GAM run on In3AlAs2Sb2 (P3m1) finished: unit cell volume (8 atoms) = 262.8 Å³
r2SCAN+D3(BJ)-ATM run on WNbSiN (Pmm2) finished: unit cell volume (4 atoms) = 52.50 Å³